First-principles data

[GFN1-xTB (tight binding)] Ti2C (space group I41/amd): unit cell volume (12 atoms) = 153.1 Å³, volume per atom = 12.76 Å³
[DFT (PBEsol)] CsRbNa₄P₂ (space group No. 25): conventional cell volume = 241.6 Å³, number of formula units Z = 1
[r2SCAN meta-GGA] PtGaO2 (space group R-3m): volume of the unit cell (hexagonal axes, 12 atoms) = 134.4 Å³
[PET-OMat-S (machine-learned potential)] Y₄Sc₂InGaN₈ (space group No. 8): volume of the unit cell = 423.5 Å³, number of formula units Z = 2, volume per atom = 13.24 Å³
[DFT (PBE)] TaNbP₂ (space group No. 156): volume of the unit cell = 198.5 Å³, number of atoms in the cell = 12, volume per atom = 16.54 Å³
[DFT-LDA] Rb₂LiRhH₆ (space group No. 164): unit-cell volume (Z = 1) = 139.5 Å³
[r²SCAN+rVV10] GeIBr (space group No. 62): unit-cell volume = 388.8 Å³, number of formula units Z = 4, volume per atom = 32.40 Å³
[DFT (PBE)] PbTi₂SnO₆ (space group No. 155): cell volume V (hexagonal axes, 30 atoms) = 371.2 Å³, volume per atom = 12.37 Å³
[mBEEF] La₃Si₂C₂ (space group No. 139): conventional cell volume (14 atoms) = 298.2 Å³
[r2SCAN meta-GGA] AgNb₂O₆ (space group No. 60): volume of the conventional unit cell = 445.0 Å³, number of formula units Z = 4
[r2SCAN meta-GGA] YCuSn (space group No. 186): unit cell volume (6 atoms) = 129.1 Å³
[PET-OMat-S (machine-learned potential)] Hf₃Zr₄N₇ (space group No. 12): cell volume V = 334.1 Å³, number of formula units Z = 2
[rev-vdW-DF2] Cd2SnO4 (space group Pbam): volume of the unit cell (14 atoms) = 180.5 Å³, volume per atom = 12.89 Å³
[r2SCAN meta-GGA] Y₆Pt₅Cu (space group No. 71): unit-cell volume (24 atoms) = 505.9 Å³
[DFT (PBEsol)] chalcopyrite zinc tin diphosphide (space group No. 122): unit cell volume (Z = 4) = 356.5 Å³, volume per atom = 22.28 Å³
[DFT (PBEsol)] InGaPAs (space group No. 25): volume of the unit cell = 95.80 Å³, number of formula units Z = 1
[DFT (PBE)] CsBiO₂ (space group No. 15): volume of the unit cell = 420.1 Å³, number of formula units Z = 4
[SevenNet-0 (machine-learned potential)] NKN (KNaNb₂O₆) (space group No. 160): volume of the unit cell (hexagonal axes, 30 atoms) = 401.2 Å³
[r2SCAN meta-GGA] MgBe₂Se₃ (space group No. 9): unit-cell volume = 478.0 Å³, number of formula units Z = 4
[r2SCAN meta-GGA] CoPd₂Te₂ (space group No. 5): unit cell volume (Z = 2) = 207.6 Å³
[DFT-LDA] A15 V3Ir (space group Pm-3n): unit cell volume = 103.2 Å³, number of atoms in the cell = 8
[DFT (PBEsol)] Cd₃Mg₂STe₄ (space group No. 8): cell volume (20 atoms) = 631.7 Å³, volume per atom = 31.59 Å³
[r2SCAN meta-GGA] Ir3Ni2GeSi4 (space group Amm2): volume of the conventional unit cell = 281.2 Å³, number of atoms in the cell = 20
[r2SCAN meta-GGA] Hf3Fe4Ge4 (space group Immm): conventional cell volume = 339.0 Å³, number of atoms in the cell = 22
[HSE06 hybrid DFT] AgSiF₆ (space group No. 2): volume of the unit cell (Z = 1) = 105.1 Å³
[vdW-DF-C09] ZrRuFePb (space group No. 216): unit cell volume (16 atoms) = 263.2 Å³, volume per atom = 16.45 Å³
[r2SCAN meta-GGA] Ag2MgI4 (space group I-42m): volume of the unit cell (14 atoms) = 533.7 Å³, volume per atom = 38.12 Å³
[SevenNet-0 (machine-learned potential)] InAlO₃ (space group No. 9): volume of the unit cell = 310.1 Å³, number of formula units Z = 4
[r2SCAN meta-GGA] WTaMoRu₅ (space group No. 8): cell volume = 233.9 Å³, number of formula units Z = 2
[r2SCAN meta-GGA] Nb₃Mo₂Si₃ (space group No. 193): unit cell volume (Z = 2) = 246.4 Å³
[r2SCAN meta-GGA] Cr₃As₂O₈ (space group No. 2) (remark: not the ground state): volume of the unit cell = 166.7 Å³, number of atoms in the cell = 13
[vdW-DF] Sn₄SSe₃ (space group No. 123): unit-cell volume = 238.6 Å³, number of atoms in the cell = 8